DFT results

According to r2SCAN meta-GGA, CaAu2Zn2 in I4/mmm has an energy above the hull (EAH) of 62 meV per atom, a cohesive energy of the solid of 2.86 eV per atom, a N(EF) of 0.32 per eV per atom, a bare linear specific-heat coefficient γb of 3.80 mJ/(mol K²), a density ρ of 9.33 g/cm3 and a formation energy E_f calculated with spin–orbit coupling (SOC) of -0.490 eV per atom.

At the r2SCAN meta-GGA level, rhombohedral Ni8LaCa3 in R3m, rhombohedral shows an energy above the hull (EAH) of 15 meV per atom, a cohesive energy of the solid of 4.11 eV per atom, a N(EF) of 0.98 per eV per atom, a bare linear specific-heat coefficient γb of 27.6 mJ/(mol K²) and a density ρ of 6.59 g/cm3.